First-principles data

| formula | space group | theory | result |
|---|---|---|---|
| barium copper nitride BaCuN | P4₂/mmc, No. 131 | r2SCAN | optical reflectivity R at 450 nm 25 %; optical reflectivity R at 550 nm 29 %; optical reflectivity R at 633 nm 30 %; optical reflectivity R at 650 nm 30 % |
| LiGeP₂ | I-42d, No. 122 | PBEsol | average volume per atom 20.2 Å^3/atom |